{"compound": "Sr2Rh4PdSn3", "space_group": "P-4m2", "method": "DFT (r2SCAN)", "mean Bader charge (Sr) [e]": 1.42, "mean Bader charge (Rh) [e]": -0.81, "mean Bader charge (Pd) [e]": -0.43, "mean Bader charge (Sn) [e]": 0.28}
{"compound": "TiZn16", "space_group": "Cmcm", "method": "DFT (r2SCAN)", "mean Bader charge (Ti) [e]": 1.26, "mean Bader charge (Zn) [e]": -0.08}
{"compound": "K3TiOF5", "space_group": "Cm", "method": "DFT (r2SCAN)", "mean Bader charge (K) [e]": 0.90, "mean Bader charge (Ti) [e]": 2.40, "mean Bader charge (O) [e]": -1.10, "mean Bader charge (F) [e]": -0.80}
{"compound": "Ca2Rh4SbAs3", "space_group": "P-4m2", "method": "DFT (r2SCAN)", "mean Bader charge (Ca) [e]": 1.43, "mean Bader charge (Rh) [e]": -0.57, "mean Bader charge (Sb) [e]": 0.34, "mean Bader charge (As) [e]": -0.31}
{"compound": "Hf4Mn3Rh", "space_group": "P2/m", "method": "DFT (r2SCAN)", "mean Bader charge (Hf) [e]": 1.03, "mean Bader charge (Mn) [e]": -0.76, "mean Bader charge (Rh) [e]": -1.85}
{"compound": "tetragonal Rh2MnSb", "method": "DFT (r2SCAN)", "mean Bader charge (Rh) [e]": -0.63, "mean Bader charge (Mn) [e]": 0.87, "mean Bader charge (Sb) [e]": 0.39}
{"compound": "CrRh4Pt4", "space_group": "I4/mmm", "method": "DFT (r2SCAN)", "mean Bader charge (Cr) [e]": 1.14, "mean Bader charge (Rh) [e]": 0.03, "mean Bader charge (Pt) [e]": -0.31}
{"compound": "Ti6MnTe2", "space_group": "P-62m", "method": "DFT (r2SCAN)", "mean Bader charge (Ti) [e]": 0.94, "mean Bader charge (Mn) [e]": -2.13, "mean Bader charge (Te) [e]": -1.74}
{"compound": "Mg2TiIr3", "space_group": "Cmmm", "method": "DFT (r2SCAN)", "mean Bader charge (Mg) [e]": 1.62, "mean Bader charge (Ti) [e]": 1.62, "mean Bader charge (Ir) [e]": -1.62}
{"compound": "Mn4CuZnN2", "space_group": "Amm2", "method": "DFT (r2SCAN)", "mean Bader charge (Mn) [e]": 0.94, "mean Bader charge (Cu) [e]": -0.39, "mean Bader charge (Zn) [e]": -0.25, "mean Bader charge (N) [e]": -1.56}
{"compound": "PdSeICl", "space_group": "P-1", "method": "r²SCAN+rVV10", "mean Bader charge (Pd) [e]": 0.40, "mean Bader charge (Se) [e]": 0.07, "mean Bader charge (I) [e]": 0.02, "mean Bader charge (Cl) [e]": -0.49}
{"compound": "Fe4CuAl5", "space_group": "P4/mmm", "method": "DFT (r2SCAN)", "mean Bader charge (Fe) [e]": -1.70, "mean Bader charge (Cu) [e]": -1.25, "mean Bader charge (Al) [e]": 1.61}
{"compound": "Pd3Pt2Sn2", "space_group": "C2/m", "method": "DFT (r2SCAN)", "mean Bader charge (Pd) [e]": -0.20, "mean Bader charge (Pt) [e]": -0.69, "mean Bader charge (Sn) [e]": 1.00}
{"compound": "C12H10CrO6", "space_group": "P21", "method": "r²SCAN+rVV10", "mean Bader charge (Cr) [e]": 1.18, "mean Bader charge (H) [e]": 0.09, "mean Bader charge (C) [e]": 0.42, "mean Bader charge (O) [e]": -1.19}
{"compound": "Am(NO3)(SO4)·3H2O", "space_group": "P21/m", "method": "r²SCAN+rVV10", "mean Bader charge (N) [e]": 0.90, "mean Bader charge (H) [e]": 0.64, "mean Bader charge (Am) [e]": 2.29, "mean Bader charge (S) [e]": 4.08, "mean Bader charge (O) [e]": -1.11}
{"compound": "Ac2CuP2O", "space_group": "C2/m", "method": "DFT (r2SCAN)", "mean Bader charge (Ac) [e]": 1.99, "mean Bader charge (Cu) [e]": 0.04, "mean Bader charge (P) [e]": -1.29, "mean Bader charge (O) [e]": -1.45}